When Ti2CoIn [F-43m] is calculated with PBEsol+DMFT, the electronic specific-heat coefficient γ is 54.24 mJ/(mol K²).